Simulation summary

We ran SOGGA on LaLi3Al2 [P6/mmm] and found that its volume of the conventional unit cell is 121.7 Å³, its number of formula units Z is 1 and its volume per atom is 20.29 Å³. When HfTiInGa [P4mm] is calculated with PET-OMat-S (machine-learned potential), the volume of the conventional unit cell (4 atoms) is 75.29 Å³ and the volume per atom is 18.82 Å³. When Sr2Si5N8 [Pmn21] is calculated with rVV10, the volume of the conventional unit cell (Z = 2) is 373.8 Å³ and the volume per atom is 12.46 Å³. We ran optB88-vdW on Ti2Se [P6_3/mmc, No. 194] and found that its volume of the conventional unit cell is 106.8 Å³, its number of atoms in the cell is 6 and its volume per atom is 17.80 Å³. When TaNbCo3Ag [R3m] is calculated with vdW-DF2, the volume of the conventional unit cell (hexagonal axes, Z = 3) is 272.3 Å³ and the volume per atom is 15.13 Å³. We ran r2SCAN on LaAuZn2Al [Imm2, No. 44] and found that its volume of the conventional unit cell (Z = 2) is 202.6 Å³ and its volume per atom is 20.26 Å³. When VMo2B4 [Immm, No. 71] is calculated with r2SCAN, the volume of the conventional unit cell (14 atoms) is 129.4 Å³ and the volume per atom is 9.240 Å³. When AgAu3Cu2Ga4 [Amm2, No. 38] is calculated with r2SCAN, the volume of the conventional unit cell (Z = 2) is 319.5 Å³. We ran r2SCAN+rVV10 on PdInSb [F-43m, No. 216] and found that its volume of the conventional unit cell (Z = 4) is 267.5 Å³ and its volume per atom is 22.29 Å³. We ran PET-OMat-S (machine-learned potential) on MgAg2SnSe4 [I-42m, No. 121] and found that its volume of the conventional unit cell (16 atoms) is 451.2 Å³. We ran r2SCAN on SrPt2Ge2 [I4/mmm] and found that its volume of the conventional unit cell (Z = 6) is 596.4 Å³. We ran r2SCAN on Cs2CdBr4 [I4/mmm, No. 139] and found that its volume of the conventional unit cell is 551.7 Å³ and its number of formula units Z is 2. When AcAg(SeO3)2 [R-3, No. 148] is calculated with r2SCAN, the volume of the conventional unit cell (hexagonal axes, Z = 3) is 495.3 Å³ and the volume per atom is 16.51 Å³. When Ti2Pt3S3Se7 [P3m1, No. 156] is calculated with r2SCAN+D3(BJ), the volume of the conventional unit cell (Z = 1) is 313.6 Å³. We ran SevenNet-0 (machine-learned potential) on YNbO4 [P21] and found that its volume of the conventional unit cell is 150.0 Å³ and its number of atoms in the cell is 12. When Zr3AlO [Cmcm, No. 63] is calculated with HSE06, the volume of the conventional unit cell (Z = 4) is 341.3 Å³ and the volume per atom is 17.06 Å³. We ran PBEsol on LaYSc2O6 [P-3m1, No. 164] and found that its volume of the conventional unit cell (10 atoms) is 140.4 Å³. When In2Ga2AlSb5 [C222_1, No. 20] is calculated with PET-OMat-S (machine-learned potential), the volume of the conventional unit cell is 1304 Å³ and the number of formula units Z is 4. We ran PBE+D3(BJ) on ScInNb2S4Se4 [Cm, No. 8] and found that its volume of the conventional unit cell is 528.8 Å³ and its number of atoms in the cell is 24. When Fe2PdPt [P3m1] is calculated with EAM (force field), the volume of the conventional unit cell (Z = 1) is 52.49 Å³. When LaCe2I6 [P-1, No. 2] is calculated with r2SCAN+rVV10, the volume of the conventional unit cell is 730.3 Å³ and the number of atoms in the cell is 18. We ran r2SCAN on TiTa2Mo3 [P4/mmm] and found that its volume of the conventional unit cell (6 atoms) is 98.11 Å³. We ran LDA on Ru2CuZn [P4mm] and found that its volume of the conventional unit cell (Z = 1) is 50.05 Å³ and its volume per atom is 12.51 Å³. We ran r2SCAN+rVV10 on LiB2CN [Pmma, No. 51] and found that its volume of the conventional unit cell (10 atoms) is 85.20 Å³.